Simulation summary

La4RuZn (No. 216) by DFT (r2SCAN) => electrons outside the atoms per formula unit 0.03
Sc3PtO (No. 63) by DFT (r2SCAN) => electrons outside the atoms per formula unit 0.15
cubic Laves phase CuBe2 by DFT (r2SCAN) => electrons outside the atoms per formula unit 2.14
La2Mg3Ni2Al (No. 8) by DFT (r2SCAN) => electrons outside the atoms per formula unit 0.23